First-principles data

| formula | theory | remark | static permittivity of the film's bulk crystal along the normal | electronic permittivity of the film's bulk crystal along the normal |
|---|---|---|---|---|
| La$_{2}$SiO$_{5}$(010)/Mo(100) interface | r²SCAN+rVV10 | this method missed its lab check | 14.5 | 3.65 |
| SrF$_{2}$(110)/Cu(110) interface | r²SCAN+rVV10 | this method missed its lab check | 6.49 | 2.18 |